Compound; Space group; Case; Functional; Remark; Result
RbGdCdS₃; Cmcm; -; r2SCAN+rVV10; -; "hole mass (along b) 0.88 m_e; hole mass (along a) 2.3 m_e; hole mass (along c) 4.4 m_e"
9R-BaMnO₃; -; -; r2SCAN+U; -; "thermal expansion at 300 K (a) 12.1 ppm/K; thermal expansion at 300 K (b) 12.1 ppm/K; thermal expansion at 300 K (c) 8.7 ppm/K"
Ca2InNbO6; P21/c; -; r²SCAN; -; "bulk over shear modulus 1.95; longitudinal sound speed 7.31 km/s; transverse sound speed 4.03 km/s; mean sound speed 4.49 km/s; Debye temperature 577 K; minimum lattice thermal conductivity 1.6 W/(m K)"
Sc₄Ti₄SiGe₃; I4mm; -; MS-PBEl; doubtful: it includes the strain energy of another functional's geometry; formation energy -0.7 eV per atom
Hg₅ZnS₂Te₄; P3m1; ε_[11̄00] = +1%, uniaxial; GGA-PBEsol; -; theoretical band gap 0.0 eV
La₂Mg₅Ag₃; Cmc2₁; -; r²SCAN; -; formation energy -0.2 eV per atom
Hf6MnPt2; Amm2; -; r²SCAN; -; site moments (Mn) 0.82 μB
C₃H₂AgN₃O₂; P2₁/c; -; r2SCAN+rVV10 shifted to the HSE06 gap; -; "refractive index at long wavelengths 1.93; electronic permittivity 3.74; refractive index at 589 nm 2.04; birefringence at long wavelengths 0.483; birefringence at 589 nm 0.550; onset of direct absorption at 1 per μm 2.87 eV"
Ta₂Nb₃CN₄; P6̄m2; -; BEEF-vdW; -; density of states within about 0.2 eV of the Fermi level 0.312 states/eV per atom
Bi2AlS4I; C2/m; -; r2SCAN+rVV10; -; formation energy -0.7 eV per atom
Zr₂TaRu₆Sn₃; Cmmm; -; rev-vdW-DF2; -; density of states within about 0.4 eV of the Fermi level 0.523 states/eV per atom
Sc₆TcO₁₂; R3̄; -; HSE06; -; theoretical least direct gap 1.80 eV
PbFCl-type NdSF(001) on a cubic BaSnO₃(100) substrate; -; -; r2SCAN+rVV10; -; "work of separation 1.26 J/m²; shortest distance across 2.47 Å; interface dipole 0.572 eV"
In7AlSb8; F-43m; -; HSE06 + spin-orbit coupling; -; "undoped carriers of each sign (300 K) 7e+14 per cm³; undoped carriers of each sign (600 K) 9e+16 per cm³; undoped carriers of each sign (900 K) 6.4e+17 per cm³"
Cs₂MnTe₂; Ibam; -; r2SCAN+rVV10 and HSE06; -; "strongest infrared line 174 cm-1; strongest infrared line's intensity 176 km/mol; total infrared intensity 395 km/mol; highest polar longitudinal frequency 199 cm-1"
Au₁₃In₂; P1̄; -; r²SCAN; -; volume 19 Å³ per atom
Ga₆Al₂As₃Sb₅; Pm; neutral vacant arsenic site (site 3 of 3), supercell of 32 atoms; GGA-PBEsol; -; "mean outward shift of the defect site's first shell of neighbours -0.419 Å; largest shift of a host atom 0.807 Å"
amorphous Hf89Ba11 oxide; -; -; r2SCAN+rVV10; a learned potential made the glass; "harmonic heat capacity (500 K) 0.317 J/(g K); harmonic heat capacity (600 K) 0.327 J/(g K)"
Sb3S4; C2/m; -; vdW-DF-cx; -; formation energy -0.4 eV per atom
Cd₂Sn₂As₂BiSb; C2; -; r²SCAN; -; "mean distance from Sb to its 4 nearest neighbours 2.812 Å; mean distance from Bi to its 4 nearest neighbours 2.888 Å"
La₃(BO₃)S₃; P1̄; n-type conduction; HSE06 + spin-orbit coupling; -; "Seebeck coefficient at 900 K (doping 1e+18 per cm³) -585 μV/K; Seebeck coefficient at 900 K (doping 1e+19 per cm³) -386 μV/K; Seebeck coefficient at 900 K (doping 1e+20 per cm³) -189 μV/K"
Y₂Pd₄SnSi₃; Amm2; at the lattice parameters of Y₂Mn₄SnSi₃; PET-OMat-S (machine-learned potential); -; lowest optical phonon at the zone centre (negative if imaginary) 65.85 cm⁻¹
LiPdAlF₆; P3̄1c; -; r²SCAN; -; "elastic constant (C11) 146 GPa; elastic constant (C12) 60.8 GPa; elastic constant (C13) 69.7 GPa; elastic constant (C33) 124 GPa; elastic constant (C44) 60.5 GPa; elastic constant (C15) 20.0 GPa"
Mg₅FeNi₂O₈; P4/mmm; -; r2SCAN+rVV10; not the ground state; formation energy -2.3 eV per atom